DFT results

## sodium silver fluoride Na2AgF3 (space group Immm)
vdW-DF3-opt1 results
conventional cell volume (Z = 2): 158.4 Å³
volume per atom: 13.20 Å³

## NaFePO4 (space group Pnma)
r2SCAN+U results
volume of the unit cell (28 atoms): 324.8 Å³

## Ti3SiC4 (space group P-43m)
GGA-PBE results
volume of the unit cell: 101.4 Å³
number of formula units Z: 1

## titanium iron nitride Ti2FeN (space group P4/nmm)
r²SCAN results
volume of the unit cell (Z = 20): 895.2 Å³
volume per atom: 11.19 Å³

## SOD-magnesium monoxide
rVV10 results
volume of the conventional unit cell: 177.7 Å³
number of atoms in the cell: 12

## silver rhodium selenide AgRhSe2 (space group R3m)
GGA-PBEsol results
unit-cell volume (hexagonal axes): 242.7 Å³
number of formula units Z: 3
volume per atom: 20.22 Å³

## BaBe2(BO3)2 (space group Fddd)
r²SCAN results
unit-cell volume: 959.2 Å³
number of formula units Z: 8

## BaThWN4 (space group P21/m)
r²SCAN results
cell volume (Z = 2): 267.5 Å³

## vanadium ruthenium silicide V5RuSi2 (space group P-4m2)
GGA-PBEsol results
cell volume V (Z = 1): 99.99 Å³

## Cs3Sc8Hf4O8N8 (space group R32)
r2SCAN+rVV10 results
unit cell volume (hexagonal axes, 93 atoms): 1294 Å³

## NaCl-type caesium hydride
GGA-PBEsol results
unit-cell volume (Z = 4): 243.7 Å³

## Ti2Cr6C4AsP3 (space group Cm)
GGA-PBEsol results
cell volume: 345.9 Å³
number of formula units Z: 2